r2SCAN, averaged at 300 K, over all directions run on Ba3SiO5 (I4/mcm) finished: avg. mh* = 1.37 m₀
r2SCAN+rVV10 run on FrYbSe2 (R-3m) finished: largest local spin moment inside an integration sphere = 0.68 μB
r2SCAN+rVV10 run on BaSrScTiO6 (F-43m, cubic) finished: mean atomic volume = 13.1 Å³/atom
r²SCAN run on Sr2Ca3Pt2 (C2/m, monoclinic) finished: Sr 4d partial density of states at the Fermi level per eV per Sr atom = 0.36, Ca 3d partial density of states at the Fermi level per eV per Ca atom = 0.27, Pt 5d partial density of states at the Fermi level per eV per Pt atom = 0.067
r²SCAN run on TaVW3 (Cmcm, orthorhombic) finished: CIELAB lightness = 80, a* (CIELAB colour) = 1, yellowness (b*) = 1, chroma in the CIE L*a*b* colour space = 2
r²SCAN run on Hf2Pt9In (P4/mmm, tetragonal) finished: average interband ε₂ between 800 and 2500 nm = 23
r²SCAN run on Ba2IrPdZn6 (Fm-3m, cubic) finished: mean atomic volume = 23.2 Å³/atom
r2SCAN+rVV10 run on BiS2 (C2/m), at 300 K finished: median vg (heat carriers, lowest-κ direction) = 0.92 km/s, median heat-carrier lifetime in the least thermally conductive direction = 18 ps
r²SCAN run on MgAg3Zn4 (Immm, orthorhombic) finished: shear modulus = 24.0 GPa, Young's modulus of elasticity = 66.3 GPa, transverse contraction ratio = 0.38, calculated density = 8.03 g/cm^3, bulk modulus of elasticity = 91.5 GPa, universal elastic anisotropy index = 7.9
r2SCAN + spin-orbit coupling run on Ba3Sb2O6 (P-1), electrons finished: Seebeck coefficient α for a doping density of 1e+18/cm³ at 600 K = -707 uV/K, Seebeck coefficient α for a doping density of 1e+19/cm³ at 600 K = -508 uV/K, Seebeck coefficient α for a doping density of 1e+20/cm³ at 600 K = -310 uV/K, Seebeck coefficient α for a doping density of 1e+21/cm³ at 600 K = -114 uV/K
r2SCAN shifted to the HSE06 gap run on Ca2LaAgF8 (I4/mmm, tetragonal) finished: direct absorption onset at α = 1 μm⁻¹ = 6.60 eV, computed absorption edge offset above Eg = 1.05 eV, direct absorption onset at α = 10 μm⁻¹ = 8.55 eV, direct absorption coefficient at 589 nm = 0.00 per μm, ideal solar conversion efficiency of a 0.5 micron thick PV cell without phonon-assisted absorption = 0.0 %
vdW-DF3-opt1 run on Cs2Rb2OBr2 (I4/mmm) (remark: doubtful) finished: hole effective mass (harmonic mean over directions) = 1.319 m₀